Computed values

compound	space group	case	measured	functional	remark	result
GeTeTh	I4/mmm	-	-	r2SCAN+rVV10	-	formation energy -1.1 eV per atom
dimagnesium silicide	Fm-3m	Al on the Mg site	-	HSE06	further charges may be stable	transition level above valence band (+1/0) 0.56 eV; transition level below conduction band (+1/0) 0.00 eV
LaNi5Ge2	Immm	-	-	r2SCAN	-	states at the Fermi level 0.62 per eV per atom
AuBaLuSe3	Cmcm	-	-	r2SCAN	-	electronic permittivity by r2SCAN 7.27
ilmenite-type lithium metaniobate	R-3	+1% biaxial strain parallel to (0001)	unstrained LiNbO3 (R3c): electronic permittivity 4.5 (single crystal, at 1060 nm, square of refractive index at 1.06 um), refractive index 2.3 (single crystal, birefringent), size of the birefringence 0.086 (single crystal, at 633 nm)	PBEsol	-	lowest optical phonon at the zone centre (negative if imaginary) 166.8 cm⁻¹; mean electronic relative permittivity 4.479; long-wavelength refractive index (mean over directions) 2.116; birefringence (extraordinary less ordinary index) -0.426
LaMg2N4Nb	Pmn21	S on the N site (site 3 of 3), 1 of 16 replaced	-	r2SCAN+D3(BJ)	-	net spin moment of the cell 1 μB; largest spin moment on one atom 0.231 μB
Li3Sb2Sm	P-3m1	Te on the Sb site	-	HSE06	4f levels left out	transition level above valence band (+1/0) 0.07 eV; transition level below conduction band (+1/0) 0.00 eV
Hf2SSe5Sn	P3m1	-	-	MGGAC	-	hole mass (harmonic mean over directions) 0.336 m_e
Au3CsRb2	P4/mmm	-	-	r2SCAN	-	quadrupole coupling size (Rb) 2.16 MHz; highest NQR line (Rb) 1.08 MHz
AtO2PbSb	Cmcm	-	-	r2SCAN	-	volume 23 Å³ per atom
ClLiMoO4V	P21/m	-	-	r2SCAN+U	-	electron mass (along b) 1.0 m_e; electron mass (at 16° from the normal to the ab plane) 22 m_e
La2Y	I4/mmm	spin-orbit: if heavy	-	r2SCAN with the coupling to phonons	relaxed again to a volume 9% larger than its try's	Sommerfeld coefficient γ in r2SCAN, with any correction for spin-orbit coupling 52.67 mJ/(mol K²)
C26H22Ag2F14O4S2	P-1	-	-	r2SCAN+rVV10	-	energy above hull 276 meV/atom; cohesive energy 4.72 eV/atom; density 2.12 g/cm³
high-temperature La2O6W	-	T/K = 300	-	r2SCAN	-	frequency below which heat is carried (50%) 36 cm-1; frequency below which heat is carried (90%) 119 cm-1
RbK3SeSO6	P3m1	-	-	PBEsol	doubtful: the cell and its end members may not have kept one structure	energy of mixing from K4SeSO6 and Rb4SeSO6 in the P3m1 structure 20.31 meV/atom
Ca4ZrN4	P-1	-	-	r2SCAN	-	mean Bader charge (Ca) 1.43 e; mean Bader charge (Zr) 2.10 e; mean Bader charge (N) -1.96 e
La3Ir0.375Nb0.625O7	Cmcm	random alloy	-	r2SCAN	-	mean nearest neighbour distances (Ir–O) 1.98 Å; mean nearest neighbour distances (Nb–O) 2.00 Å
MoS2 monolayer/Rh(100)	-	-	-	r2SCAN+rVV10	-	unrelaxed work of separation 1.90 J/m²; spacing 2.17 Å; work function of the contact 5.20 eV; change of vacuum level on adding the sheet -0.172 eV
Ga2Te2S	Cc	at 300 K	-	r2SCAN+rVV10	-	frequency below which heat is carried in 100 nm grains (50%) 35 cm-1; frequency below which heat is carried in 100 nm grains (90%) 93 cm-1
RbLiPuS3	Cmcm	-	-	r2SCAN+rVV10	-	electron density of states mass 9.5 m_e; effective density of conduction states at 300 K 7.3e+20 per cm³; distance to the next conduction band of its spin 0.00 eV; distance to the conduction bottom of the other spin 1.17 eV; hole mass 1.5 m_e; hole density of states mass 3.5 m_e
C17H15N3S2	P-1	-	-	r2SCAN+rVV10	-	distance to the next valence band 0.00 eV
CHKN4O	P21/c	-	-	r2SCAN+rVV10	-	hole mass (along [10−1]) 2.8 m_e; hole mass (along b) 5.6 m_e; hole mass (at 24° from the normal to the bc plane) 15 m_e
As5Ga3In2	I-4m2	-	-	r2SCAN+SOC	doubtful: it includes the strain energy of another functional's geometry	formation energy -0.4 eV per atom
C12H10Cl2N2Zn	P-1	-	-	r2SCAN+rVV10	-	energy above hull 200 meV/atom; cohesive energy 4.97 eV/atom; density 1.82 g/cm³
YMgInS4	Imma	F on S's site, site 8i at 0.24 0.25 0.01	-	HSE06	-	transition level above valence band (+1/0) 1.70 eV; transition level below conduction band (+1/0) 0.02 eV
Y2MnNi3P4	P-4m2	-	-	r2SCAN	-	plasma frequency 2.38 eV; rms Fermi velocity 3.15 ×10⁵ m/s; resistivity times mean free path 30.7 ×10⁻¹⁶ Ω m²; lowest plasma frequency 1.60 eV; highest plasma frequency 2.69 eV; resistivity times mean free path along best axis 25.9 ×10⁻¹⁶ Ω m²
O4WZn2	C2/c	-	-	derived from AMSET without the carriers' screening of phonons (r2SCAN's bands fitted to HSE06's, with spin-orbit coupling), and from the phonons' Boltzmann equation (r2SCAN+U)	-	peak figure of merit with holes at 600 K for the lattice scaled from 300 K 0.23
MoTe2	P-6m2	holes	-	r2SCAN + spin-orbit coupling	The undoped crystal's own electrons and holes change the coefficient by 10 μV/K or more up to 10¹⁹ per cm³ at 900 K, and the second set's often at heavier doping and lower temperature too. Those values hang on the gap, and on giving electrons and holes the same relaxation time. r2SCAN usually makes a gap too narrow. HSE06 gives these bands a gap of 1.17 eV	Seebeck coefficient at 900 K (doping 1e+19 per cm³) 500 μV/K; Seebeck coefficient at 900 K (doping 1e+20 per cm³) 346 μV/K; Seebeck coefficient at 900 K (doping 1e+21 per cm³) 168 μV/K
CeO8PaV2	C2	-	-	r2SCAN+U	-	magnetisation 0.25 T
AuS2Ti	P63/mmc	-	-	r2SCAN	-	volume 19 Å³ per atom
Föppl-structure dilithium peroxide	-	-	-	r2SCAN	-	electron Frohlich coupling 3.54; electron polaron binding 275 meV; hole Frohlich coupling 7.45; mean longitudinal polar phonon 72 meV
Fe5IrTi6	Immm	-	-	r2SCAN	-	resistivity times mean free path along worst axis 18.6 ×10⁻¹⁶ Ω m²; spin polarisation of current 65 %